* Ba2Sr2BiSbO (#107): r²SCAN and r²SCAN+rVV10 max. EO coefficient r_ij 3.55 pm/V, largest product of the cubed refractive index and the Pockels coefficient 87.3 pm/V, maximum electro-optic figure of merit n³r/ε (ε along the field) 2.95 pm/V
* LiAg3Ir2O6 (#12): r2SCAN modulus of rigidity 24.7 GPa, E 69.0 GPa, Poisson's ratio 0.39, mass density 8.87 g/cm^3, B 98.4 GPa, universal elastic anisotropy index 2.6
* ordered Al0.5In0.5VO4 (#12): HSE06 calculated electronic band gap 4.68 eV
* EuNiAmSbO6 (F-43m): HSE06 calculated energy gap for one spin direction 4.00 eV
* MgMo2O5 (#63): r²SCAN+U maximum atomic magnetic moment μ_max 1.01 Bohr magnetons, μ_0M 0.00 T, ferromagnetic stabilization energy relative to the lowest competing magnetic order -34 meV per magnetic atom
* rutile (titania), CB electrons: r²SCAN with spin–orbit coupling Seebeck coefficient S at T = 600 K and doping concentration 1e+18 cm⁻³ -817 uV/K, Seebeck coefficient S at T = 600 K and doping concentration 1e+19 cm⁻³ -619 uV/K, Seebeck coefficient S at T = 600 K and doping concentration 1e+20 cm⁻³ -422 uV/K, Seebeck coefficient S at T = 600 K and doping concentration 1e+21 cm⁻³ -230 uV/K
* La2AsTe (P4/mmm), (110) surface, 6.3 Å film: PBEsol electron work function 3.16 eV
* Sr2MnGaO5 (#69): r²SCAN+U m*_h,∥c 1.2 m_e, hole effective mass along the b axis 2.8 m_e, effective hole mass parallel to a 3.2 m_e
* Zn2GaSbO6 (#146): r2SCAN frequency of the strongest Raman-active phonon 717 cm-1, area percentage of the strongest Raman peak 60, scattering efficiency of the strongest Raman line 200 ×10⁻⁹ per cm per sr, Raman efficiency (total) 330 ×10⁻⁹ per cm per sr, average electronic dielectric constant 4.26
* alpha-Al2O3 (R-3c), Zr on Al's site next to interstitial H: PBE0 trap level E_t − E_v (+2/0) 4.64 eV, trap level E_t − E_v (0/−1) 7.36 eV, trap level E_t − E_v (−1/−2) 8.39 eV
* hexagonal Hf(10-10) on a hexagonal LiO(10-10) substrate, fit 2: r²SCAN+rVV10 minimum interfacial distance 1.92 angstrom, interface dipole potential step ΔV 2.63 eV
* monoclinic lanthanum tantalate (#14), La-on-Ta antisite, under the most favorable growth conditions for the defect: r²SCAN with HSE06 band edges (remark: further charges may be stable) defect formation energy at the valence band maximum (q = 0) 3.82 eV, defect formation energy at the valence band maximum (q = -1) 5.08 eV, defect formation energy at the valence band maximum (q = -2) 6.47 eV
* NaCo2F5 (#63): r²SCAN+U E_hull 48 meV atom⁻¹, mass density 3.82 g/cm^3
* ordered In0.875Al0.125P (#216), CB electrons: HSE06 with spin–orbit coupling Seebeck coefficient S at T = 300 K and doping concentration 1e+18 cm⁻³ -220 uV/K, Seebeck coefficient S at T = 300 K and doping concentration 1e+19 cm⁻³ -74 uV/K, Seebeck coefficient S at T = 300 K and doping concentration 1e+20 cm⁻³ -21 uV/K
* VRu2Ir (#44): r2SCAN net magnetic moment μ 0.06 μB/atom
* Rb2CdGeTe4 (I-42m): r²SCAN with spin–orbit coupling hole-band spin splitting 0.00 meV, SOC-induced conduction-band spin splitting 0.00 meV, k-linear conduction-band spin-splitting coefficient 0.11 eV Å